Crystal & Symmetry & Functional & Result \\
\hline
AlCrUO6 (aluminum chromium uranium oxide) & P-31c & r2SCAN+U & conventional cell volume 194.2 Å³; number of formula units Z 2; volume per atom 10.79 Å³ \\
intermetallic Ti12Al2SnPb & P3m1 & PET-OMAD-S (machine-learned potential) & conventional cell volume (Z = 1) 270.2 Å³ \\
intermetallic ZrMnNi & Amm2 & r²SCAN & conventional cell volume (Z = 8) 365.3 Å³ \\
In10AlGaN12 & I-42m & GFN1-xTB (tight binding) & conventional cell volume 790.1 Å³; number of formula units Z 2; volume per atom 16.46 Å³ \\
intermetallic TaRh2Ni & P4/mmm & optB88-vdW & conventional cell volume (4 atoms) 56.25 Å³ \\
AlPO4 & I-4 & GGA-PBE & conventional cell volume (Z = 2) 192.4 Å³ \\
Nb5Si4 & P41212 & r²SCAN & conventional cell volume 568.8 Å³; number of formula units Z 4 \\
vanadium(III) oxyfluoride & P213 & GGA-PBE & conventional cell volume 121.6 Å³; number of atoms in the cell 12; volume per atom 10.13 Å³ \\
Cd4S3Se2Zn & R3m & Stillinger-Weber (force field) & conventional cell volume (hexagonal axes) 745.8 Å³; number of formula units Z 3 \\
intermetallic YRhCu4 & F-43m & r²SCAN & conventional cell volume (24 atoms) 339.1 Å³; volume per atom 14.13 Å³ \\
TaCoNiSi3 & R3m & GGA-PBEsol & conventional cell volume (hexagonal axes, 18 atoms) 248.7 Å³ \\
BaBe2P2 (barium beryllium phosphide) & I4/mmm & r²SCAN & conventional cell volume (Z = 2) 180.9 Å³ \\
AuScW2O8 (gold scandium tungsten oxide) & P2/c & r²SCAN & conventional cell volume 294.7 Å³; number of formula units Z 2 \\
Sr2CuO3 & Immm & GGA-PBEsol & conventional cell volume (Z = 2) 171.5 Å³; volume per atom 14.29 Å³ \\
intermetallic RbZnBi & P-6m2 & GGA-PBEsol & conventional cell volume (Z = 1) 106.1 Å³; volume per atom 35.37 Å³ \\
Tl3InO6 & Ia-3 & r²SCAN & conventional cell volume 1154 Å³; number of atoms in the cell 80 \\